compound & space group & method & remark & result \\
\hline
Zn$_{2}$In$_{2}$N$_{3}$F & P-4m2 & r2SCAN+rVV10 & - & total spin moment 0.00 μB per formula unit \\
Ba$_{3}$YIn$_{2}$O$_{4}$ & P4/nmm & r2SCAN & - & magnetic moment per formula unit 0.00 μB \\
BaMg$_{2}$O$_{3}$ & Immm & HSE06 & - & magnetic moment per formula unit 0.00 μB \\
orthorhombic barium iodide & Pnma & r2SCAN & - & net moment per formula unit 0.00 μB \\
SrCa$_{3}$Sn$_{4}$O$_{12}$ & Pm & r2SCAN & - & net magnetic moment per f.u. 0.00 Bohr magnetons \\
Mg$_{2}$HgZnO$_{4}$ & Pmn2$_{1}$ & HSE06 & - & magnetic moment 0.00 μB per formula unit \\
Y2IrCo3 & R-3m & r2SCAN & other calculations of this phase find no net moment & total magnetic moment 3.98 μB/formula unit \\
NbW2ReSe8 & P3m1 & LDA & - & net magnetic moment per f.u. 0.29 Bohr magnetons \\
Ni$_{2}$CrTaO$_{6}$ & R3 & r2SCAN & another spin order may be lower & net magnetic moment 3.0 μB per formula unit \\
BiAsTeSe$_{2}$ & R3m & r2SCAN+rVV10 & - & net magnetic moment 0.00 μB per formula unit \\
CrFeCoSn & F-43m & OFR2 & doubtful: the cells may be in different spin or electronic states, so their differences needn't come from the stated change; another spin order may be lower & net magnetic moment 6.76 μB/formula unit \\
Ca6Pb2ON & Fm-3m & revTPSS & - & total magnetic moment per formula unit 0.00 μB \\
NiMnO$_{3}$ & Im-3 & r2SCAN & - & total spin moment 2.5 μB/formula unit \\
FeTiMoO$_{6}$ & P4$_{2}$nm & r2SCAN+U & - & net magnetic moment 0.00 μB per formula unit \\
CoNi3Pd2 & P3m1 & PBEsol & another spin order may be lower & total spin moment 4.27 μB per formula unit \\
Cd$_{4}$OS$_{3}$ & Pmn2$_{1}$ & HSE06+D3 & - & magnetic moment 0.00 μB/formula unit \\